With r2SCAN+rVV10, we obtain for Na₂MgHfTe₄ [P2/m] an electron occupation of the 5d subshell per hafnium atom of 2.7, an electron occupation of the 5s subshell per tellurium atom of 1.8, a DOS-weighted average of E − E_VBM over occupied Te 5s states of -10.70 eV, an electron occupation of the 5p subshell per tellurium atom of 4.9 and a DOS-weighted average of E − E_VBM over occupied Te 5p states of -2.24 eV.